DFT results

NbPd12In3 [P4/mmm] was studied in DFT (r2SCAN), where its E above hull equals 7 meV per atom, its energy of cohesion equals 4.43 eV per atom, its Fermi-level density of states equals 0.35 per eV per atom, its unrenormalized Sommerfeld coefficient γ_0 equals 13.4 mJ/(mol K²) and its calculated density equals 11.26 g cm⁻³. Within r²SCAN+U, CoMnP2O8 [P2_1/m] is found to have a phonon contribution to the entropy (T = 50 K) of 8 J/(mol K), a phonon contribution to the entropy (T = 100 K) of 37 J/(mol K), a phonon contribution to the entropy (T = 200 K) of 113 J/(mol K), a phonon contribution to the entropy (T = 298 K) of 181 J/(mol K), a phonon contribution to the entropy (T = 600 K) of 342 J/(mol K) and a phonon contribution to the entropy (T = 1000 K) of 481 J/(mol K). Al4CoIr2 [P4/mmm] (at the lattice parameters of Cu2CoAl4) was studied in PBEsol+DMFT, where its coefficient of the T-linear term in the electronic heat capacity equals 10.073 mJ/(mol K²). BiNiIn2O6 [R3] was studied in r²SCAN+U, where its molar heat capacity at constant volume at 50 K equals 36 J/(mol K), its molar heat capacity at constant volume at 100 K equals 94 J/(mol K), its molar heat capacity at constant volume at 200 K equals 172 J/(mol K), its molar heat capacity at constant volume at 298 K equals 207 J/(mol K), its molar heat capacity at constant volume at 600 K equals 237 J/(mol K) and its molar heat capacity at constant volume at 1000 K equals 245 J/(mol K). PdNiTa [Cmcm] was studied in DFT (r2SCAN), where its E above hull equals 34 meV per atom, its energy of cohesion equals 5.93 eV per atom, its Fermi-level density of states equals 0.61 per eV per atom, its unrenormalized Sommerfeld coefficient γ_0 equals 4.29 mJ/(mol K²), its calculated density equals 13.56 g cm⁻³ and its formation energy with SOC equals -0.356 eV per atom. MnRu2Li [R-3m] (at 9 GPa) was studied in PBEsol+DMFT, where its coefficient of the T-linear term in the electronic heat capacity equals 18.996 mJ/(mol K²). Within r²SCAN+U, RhFe2O6 [P4_2/mnm] is found to have an E above hull of 108 meV per atom, a Fermi-level density of states of 0.19 per eV per atom, an unrenormalized Sommerfeld coefficient γ_0 of 4.14 mJ/(mol K²) and a calculated density of 5.64 g cm⁻³. Within DFT (r2SCAN), In3Rh3Mg [R-3m] is found to have an E above hull of 17 meV per atom, an energy of cohesion of 4.13 eV per atom, a Fermi-level density of states of 0.40 per eV per atom, an unrenormalized Sommerfeld coefficient γ_0 of 6.51 mJ/(mol K²) and a calculated density of 8.92 g cm⁻³. Within r²SCAN+rVV10, HgCdTe2 [Pmn21] is found to have a phonon contribution to the entropy (T = 50 K) of 56.4 J/(mol K), a phonon contribution to the entropy (T = 100 K) of 106.4 J/(mol K), a phonon contribution to the entropy (T = 200 K) of 169.2 J/(mol K), a phonon contribution to the entropy (T = 298 K) of 207.6 J/(mol K), a phonon contribution to the entropy (T = 600 K) of 276.8 J/(mol K) and a phonon contribution to the entropy (T = 1000 K) of 327.6 J/(mol K). Within DFT (r2SCAN), La2RhAu3Sn4 [P-4m2] is found to have an E above hull of 53 meV per atom, an energy of cohesion of 4.33 eV per atom, a Fermi-level density of states of 0.51 per eV per atom, an unrenormalized Sommerfeld coefficient γ_0 of 12.1 mJ/(mol K²), a calculated density of 10.06 g cm⁻³ and a formation energy with SOC of -0.685 eV per atom. Within DFT (r2SCAN), BiRh2Y2 [P4/mbm] is found to have an E above hull of 135 meV per atom, an energy of cohesion of 5.06 eV per atom, a Fermi-level density of states of 0.57 per eV per atom, an unrenormalized Sommerfeld coefficient γ_0 of 6.70 mJ/(mol K²), a calculated density of 9.13 g cm⁻³ and a formation energy with SOC of -0.755 eV per atom. Ni6Nb5Ta2 [R-3m] was studied in DFT (r2SCAN), where its E above hull equals 7 meV per atom, its energy of cohesion equals 6.07 eV per atom, its Fermi-level density of states equals 1.02 per eV per atom, its unrenormalized Sommerfeld coefficient γ_0 equals 31.2 mJ/(mol K²), its calculated density equals 10.54 g cm⁻³ and its formation energy with SOC equals -0.229 eV per atom. LaPdSn [Pnma] was studied in DFT (r2SCAN), where its E above hull equals 14 meV per atom, its energy of cohesion equals 4.74 eV per atom, its Fermi-level density of states equals 0.80 per eV per atom, its unrenormalized Sommerfeld coefficient γ_0 equals 5.64 mJ/(mol K²), its calculated density equals 8.20 g cm⁻³ and its formation energy with SOC equals -0.972 eV per atom. Within DFT (r2SCAN), VFe2Ni6 [C2/m] is found to have an E above hull of 71 meV per atom, an energy of cohesion of 4.75 eV per atom, a Fermi-level density of states of 0.76 per eV per atom, an unrenormalized Sommerfeld coefficient γ_0 of 16.02 mJ/(mol K²) and a calculated density of 8.58 g cm⁻³. Within DFT (r2SCAN), CdPuPN [R-3m] is found to have an E above hull of 121 meV per atom, an energy of cohesion of 4.00 eV per atom, a Fermi-level density of states of 0.18 per eV per atom, an unrenormalized Sommerfeld coefficient γ_0 of 1.64 mJ/(mol K²), a calculated density of 8.96 g cm⁻³ and a formation energy with SOC of -0.906 eV per atom. Sr3HgHf2Zr2O12 [P1] (element: Hg) was studied in r²SCAN, harmonic, at constant volume, where its harmonic heat capacity C_V at 298 K (r2SCAN) equals 410 J/(mol K).